Calculations on Li8TeS3 (Pm-3m) with DFT-PBEsol yield a cell volume of 201.5 Å³ and a number of formula units Z of 1. Calculations on IrEuSiN (#129) with DFT (r2SCAN) yield a cell volume V (8 atoms) of 129.4 Å³ and a volume per atom of 16.18 Å³. With CHGNet 0.3.0 (machine-learned potential), we obtain for TlSmSe<sub>2</sub> (#166) a unit-cell volume (hexagonal axes) of 375.7 Å³ and a number of atoms in the cell of 12. Calculations on FeVY<sub>2</sub>O<sub>2</sub>Se<sub>4</sub> (#12) with DFT-PBEsol yield a cell volume of 324.2 Å³, a number of formula units Z of 2 and a volume per atom of 16.21 Å³. Calculations on Al<sub>4</sub>GaAu<sub>3</sub>Sr<sub>2</sub> (#115) with DFT (r2SCAN) yield a unit cell volume (10 atoms) of 211.4 Å³. With DFT (r2SCAN), we obtain for TiAl<sub>2</sub>N<sub>2</sub> (#187) a unit-cell volume of 54.95 Å³ and a number of formula units Z of 1. With EAM (force field), we obtain for Ni<sub>3</sub>PtFe<sub>4</sub> (#160) a volume of the unit cell (hexagonal axes, 24 atoms) of 281.4 Å³. Calculations on Al<sub>2</sub>In<sub>3</sub>N<sub>4</sub>Sb (#160) with PET-MAD-S 1.6 (machine-learned potential) yield a unit-cell volume (hexagonal axes) of 494.5 Å³ and a number of formula units Z of 3. With DFT (LDA), we obtain for HgCdMg<sub>2</sub>S<sub>2</sub>Se<sub>2</sub> (#25) a cell volume of 198.1 Å³, a number of atoms in the cell of 8 and a volume per atom of 24.76 Å³. Calculations on XeBr<sub>2</sub> (#14) with r2SCAN+rVV10 yield a unit cell volume (48 atoms) of 2008 Å³. With DFT (r2SCAN), we obtain for MgBeSi (P63/mmc) a unit cell volume (Z = 2) of 92.94 Å³. With DFT (LDA), we obtain for ZnSnN2 (P3m1) a unit cell volume of 53.26 Å³ and a number of formula units Z of 1. Calculations on SnMg7S6Se2 (P3m1) with hybrid DFT (HSE06) yield a unit cell volume (16 atoms) of 394.9 Å³ and a volume per atom of 24.68 Å³. With DFT (r2SCAN), we obtain for vacancy-ordered double perovskite Rb2SnBr6 (Fm-3m) a volume of the conventional unit cell of 1243 Å³ and a number of formula units Z of 4. With PET-OMAD-S (machine-learned potential), we obtain for CsRbCa2As2 (P4mm) a unit cell volume of 209.7 Å³, a number of atoms in the cell of 6 and a volume per atom of 34.95 Å³. With hybrid DFT (HSE06), we obtain for Al<sub>2</sub>Ta<sub>8</sub>SiGe (#89) a unit cell volume (12 atoms) of 199.9 Å³ and a volume per atom of 16.66 Å³. Calculations on SnGeTe<sub>2</sub> (#160) with DFT-PBE yield a unit cell volume (hexagonal axes, 12 atoms) of 366.8 Å³ and a volume per atom of 30.57 Å³. Calculations on FeN<sub>2</sub>H<sub>6</sub>PO<sub>4</sub> (#14) with r2SCAN+U yield a cell volume V of 490.6 Å³, a number of formula units Z of 4 and a volume per atom of 8.760 Å³. With DFT-PBEsol, we obtain for Pb<sub>2</sub>Sb<sub>2</sub>O<sub>4</sub>BrCl (#38) a conventional cell volume of 378.8 Å³, a number of formula units Z of 2 and a volume per atom of 18.94 Å³. With optB86b-vdW, we obtain for ErSi (Cmcm) a unit-cell volume of 165.4 Å³ and a number of formula units Z of 4. Calculations on MgGd<sub>2</sub>GeO<sub>6</sub> (#14) with DFT (r2SCAN) yield a cell volume V (Z = 2) of 223.6 Å³ and a volume per atom of 11.18 Å³. With DFT (r2SCAN), we obtain for Ir<sub>3</sub>RuTh<sub>2</sub>Si<sub>4</sub> (#115) a volume of the conventional unit cell (Z = 1) of 173.3 Å³ and a volume per atom of 17.33 Å³. With hybrid DFT (HSE06), we obtain for InGaWO6 (P-421m) a conventional cell volume (Z = 2) of 202.9 Å³. With DFT-PBEsol, we obtain for GaCo<sub>3</sub>C (#221) a cell volume V (Z = 1) of 50.10 Å³.